Calculated properties

V₅Al₄ (space group I4/mmm) by r²SCAN → relative change in magnetic moment per unit volumetric strain, (dM/M)/(dV/V) 9.54, bulk modulus of elasticity 129 GPa
4Hc-tantalum diselenide by r2SCAN+rVV10 → relative change in magnetic moment per unit volumetric strain, (dM/M)/(dV/V) 0.66, bulk modulus of elasticity 35.5 GPa; vs measured: TaSe2 (phase not stated): bulk modulus = 44 GPa
MgCrON (space group P4/mmm) by r²SCAN → relative change in magnetic moment per unit volumetric strain, (dM/M)/(dV/V) 0.48, bulk modulus of elasticity 200 GPa
La₃Y₂Pd₂ (space group C2/m) by r²SCAN → relative change in magnetic moment per unit volumetric strain, (dM/M)/(dV/V) 2.36, bulk modulus of elasticity 39.3 GPa